Calculations on In4Sb3P (Pmm2) with r2SCAN+rVV10 yield a unit cell volume of 257.1 Å³, a number of formula units Z of 1 and a volume per atom of 32.14 Å³. With DFT (PBEsol), we obtain for Pb₂TaSnO₆ (P4/mmm, #123) a unit cell volume (10 atoms) of 136.2 Å³ and a volume per atom of 13.62 Å³. Calculations on BeB₂N₂ (P3m1, #156) with DFT (r2SCAN) yield a unit cell volume (5 atoms) of 32.35 Å³. Calculations on Pt2Cd3 (P-3m1) with r2SCAN+rVV10 yield a unit cell volume (5 atoms) of 97.50 Å³.